Simulation summary

At the PBEsol level, CaRu2As2 in I4/mmm shows a lowest zone-centre optic mode frequency (negative when imaginary) of 142.4 cm^-1, an orientation-averaged linear thermal expansion coefficient αL(300 K) of 10.88 ×10⁻⁶ K⁻¹, a macroscopic Grüneisen parameter at room temperature of 1.649, a Cp at room temperature of 118.95 J/(mol K) and a S_298.15 of 156.05 J/(mol K).
According to a learned potential, harmonic, on a structure that the potential relaxed and DFT didn't, TeO3 in R-3c (element: Te) has a MLIP ratio of the top to the bottom of the first phonon gap (1 if gapless) of 1.25, a zero-point energy from a machine-learned potential of 82.4 meV per atom, a harmonic lattice entropy at 298 K from ML force field phonons of 59.2 J/(mol K), a Te phonon band center (MLIP) of 270 cm^-1 and a 1D u_rms (Te, 298 K, ML potential) of 0.046 angstrom. Experimentally, it has a standard entropy of 63.48 J/(mol K) (298 K).
At the r2SCAN+rVV10, harmonic, at constant volume level, Li2ZnGeO4 in Pc (element: Ge) shows a Cv (r2SCAN, harmonic, T = 298 K) of 143.2 J/(mol K).
At the a learned potential, harmonic, at constant volume, on a structure that the potential relaxed and DFT didn't level, Cu3SbS3 in R-3 shows a constant-volume heat capacity CV at 298 K (MLIP, harmonic approximation) of 161.0 J/(mol K).
At the PBEsol level, LiMg in P-6m2 shows a lowest zone-centre optic mode frequency (negative when imaginary) of 148.6 cm^-1, an orientation-averaged linear thermal expansion coefficient αL(300 K) of 26.84 ×10⁻⁶ K⁻¹, an in-plane (⊥ c) coefficient of linear thermal expansion at room temperature of 24.24 ×10⁻⁶ K⁻¹, a linear thermal expansion coefficient parallel to the c axis at room temperature of 32.04 ×10⁻⁶ K⁻¹, a macroscopic Grüneisen parameter at room temperature of 1.118 and a Cp at room temperature of 47.56 J/(mol K).
According to PBEsol, harmonic, at constant volume, MgS2O7 in C2 has a constant-volume heat capacity at 298 K (PBEsol, harmonic approximation) of 159 J/(mol K).
According to PBE, B2 MgAg in Pm-3m has an orientation-averaged linear thermal expansion coefficient αL(300 K) of 22.51 ×10⁻⁶ K⁻¹, a macroscopic Grüneisen parameter at room temperature of 2.013, a Cp at room temperature of 49.92 J/(mol K) and a S_298.15 of 78.52 J/(mol K). Experiment gives it a linear thermal expansion coefficient of 21 10⁻⁶/K (293 K) and a heat capacity of 48.8 J/(mol K) (290 to 373 K).
At the PET-OMAD-S (machine-learned potential) level, L21 HfNi2Ga shows a lowest zone-centre optic mode frequency (negative when imaginary) of 118.5 cm^-1, an orientation-averaged linear thermal expansion coefficient αL(300 K) of 14.08 ×10⁻⁶ K⁻¹, a macroscopic Grüneisen parameter at room temperature of 2.331, a Cp at room temperature of 98.48 J/(mol K) and a S_298.15 of 150.32 J/(mol K).